First-principles data

CuGdRbS3 in Cmcm, no. 63 was studied in r²SCAN+rVV10, where its Gd quadrupolar coupling constant C_Q (absolute value) equals 217 MHz, its Gd NQR frequency ν_NQR (highest line) equals 109 MHz, its principal EFG component V_zz at the Cu site equals -5.23 ×10²¹ V/m², its asymmetry parameter of the electric field gradient at Cu equals 0.21, its Cu quadrupolar coupling constant C_Q (absolute value) equals 27.8 MHz and its Cu NQR frequency ν_NQR (highest line) equals 14.0 MHz. RuNiLa in Imma, no. 74 was studied in r2SCAN meta-GGA, where its Ni quadrupolar coupling constant C_Q (absolute value) equals 16.4 MHz, its Ni NQR frequency ν_NQR (highest line) equals 8.41 MHz, its principal EFG component V_zz at the Ru site equals -7.95 ×10²¹ V/m², its asymmetry parameter of the electric field gradient at Ru equals 0.69, its Ru quadrupolar coupling constant C_Q (absolute value) equals 88.5 MHz and its Ru NQR frequency ν_NQR (highest line) equals 24.7 MHz. Within r²SCAN+rVV10, MoCrS4 in P-6m2, no. 187 is found to have a Mo quadrupolar coupling constant C_Q (absolute value) of 3.97 MHz and a Mo NQR frequency ν_NQR (highest line) of 1.19 MHz. Within r²SCAN+rVV10, MgB2F8 in C2/m, no. 12 is found to have a B quadrupolar coupling constant C_Q (absolute value) of 0.790 MHz and a B NQR frequency ν_NQR (highest line) of 0.395 MHz.